Formula  Space group  lab value  Functional  Result
CN3TiV3  Pm-3m  -  HSE06  mean atomic volume 8.7 Å³/atom
Ag2RhSc3  Cmmm  -  r2SCAN  spectral reflectance R(λ) at 450 nm 31 %; spectral reflectance R(λ) at 550 nm 36 %; spectral reflectance R(λ) at 633 nm 49 %; spectral reflectance R(λ) at 650 nm 51 %
Cd2OTe  P-4m2  -  TASK  DOS near EF (about ±0.4 eV) 0.170 states/eV per atom
O3W  Pbcm  O3W (P21/c): band gap = 2.8 eV (approximate)  HSE06  computed electronic band gap 2.70 eV